crystal & symmetry & theory & remark & result \\
\hline
monoclinic B₃Ni₄ & - & r2SCAN & - & magnetic moment 0.00 μB per formula unit \\
Cl₈ReTc & P2, No. 3 & r2SCAN+rVV10 & - & magnetic moment 0.00 μB/formula unit \\
Ba₃NaO₆Ta & R-3c, No. 167 & r2SCAN & - & total magnetic moment 0.00 μB per formula unit \\
CrMn₂Ni₃O₂₄P₆ & P1, No. 1 & r2SCAN+U & - & net moment per formula unit 14.00 μB \\
CdMnI4 & C2/m & r2SCAN+rVV10 & the magnetic order is undecided & net moment per formula unit 5.00 μB \\
Li3TaO4 & I-43m & r2SCAN & - & total magnetic moment 0.00 μB/formula unit \\
BaCeMn₂O₆ & P4/mmm, No. 123 & MS-PBEl & another spin order may be lower & magnetic moment 8.0 μB per formula unit \\
BeGeN₂ & Pm, No. 6 & HSE06 & - & net moment 0.00 μB/formula unit \\
Zr3RuFe2 & P4/mmm & HISS & doubtful: the cells may be in different spin or electronic states, so their differences needn't come from the stated change; another spin order may be lower & net magnetic moment 0.76 μB/formula unit \\
V4CoOs3 & Im-3m & OFR2 & another spin order may be lower & total spin moment per formula unit 3.81 μB \\
BeB2N2 & P3m1 & HSE06 & - & magnetic moment per formula unit 0.00 μB \\
Co2InBr8 & C2/m & r2SCAN+U+rVV10 & - & net magnetic moment 0.00 μB/formula unit \\
Au₅HfY & P4/nmm, No. 129 & r2SCAN & - & magnetic moment 0.00 μB/formula unit \\
Be9AlC5 & R-3m & r2SCAN & - & net moment 0.00 μB/formula unit \\
Nd8BiO4(AsO4)7 & P1 & r2SCAN & 4f moments left out & magnetic moment 0.00 μB/formula unit \\
C₂Pa₂Te & I4/mmm, No. 139 & PBE & - & net moment 0.00 μB/formula unit \\
CoVO4 & I41md & r2SCAN+U & - & magnetic moment 0.00 μB/formula unit \\
Cs₂GaKOS₂ & P2₁/c, No. 14 & r2SCAN & - & magnetic moment 0.00 μB per formula unit \\
AsAuCsRh & P4/nmm, No. 129 & r2SCAN & - & total spin moment 0.00 μB/formula unit \\
Be2Pb2AsP3 & C2 & r2SCAN & - & net magnetic moment per f.u. 0.00 Bohr magnetons \\
CoLiO₄Ru & P4₁22, No. 91 & r2SCAN+U & - & net magnetic moment 0.00 μB per formula unit \\
Sm2Co2Ga & Immm & r2SCAN & 4f moments left out & total magnetic moment per formula unit 2.44 μB \\
Ca₂CuIn & C2/m, No. 12 & r2SCAN & - & net magnetic moment 0.00 μB per formula unit \\
ZrBe2 & P63/mmc & PBEsol & - & magnetic moment per formula unit 0.00 μB \\